Calculated properties

When La6RuAu5 in Immm is calculated with r2SCAN meta-GGA, the V_zz at the Ru nucleus is 0.44 ×10²¹ V/m² and the asymmetry parameter of the electric field gradient at Ru is 0.40.

We ran r2SCAN+rVV10 on trigonal Y3BiSb2 in P-3m1 and found that its V_zz at the Bi nucleus is 0.58 ×10²¹ V/m², its asymmetry parameter of the electric field gradient at Bi is 0.00, its size of the Bi NMR quadrupolar coupling C_Q is 5.90 MHz, its frequency of the uppermost Bi NQR line is 0.983 MHz, its V_zz at the Sb nucleus is -0.26 ×10²¹ V/m² and its asymmetry parameter of the electric field gradient at Sb is 0.00.

When monoclinic KCdInCl4 in P21/m is calculated with r2SCAN+rVV10, the V_zz at the K nucleus is -1.12 ×10²¹ V/m², the asymmetry parameter of the electric field gradient at K is 0.72, the size of the K NMR quadrupolar coupling C_Q is 1.63 MHz, the frequency of the uppermost K NQR line is 0.885 MHz, the V_zz at the Cd nucleus is 4.05 ×10²¹ V/m² and the asymmetry parameter of the electric field gradient at Cd is 0.83.

We ran r2SCAN meta-GGA on tetragonal VWFe2 in P4/mmm and found that its V_zz at the V nucleus is -0.91 ×10²¹ V/m², its asymmetry parameter of the electric field gradient at V is 0.00, its size of the V NMR quadrupolar coupling C_Q is 1.14 MHz, its frequency of the uppermost V NQR line is 0.245 MHz, its V_zz at the W nucleus is 4.47 ×10²¹ V/m² and its asymmetry parameter of the electric field gradient at W is 0.00.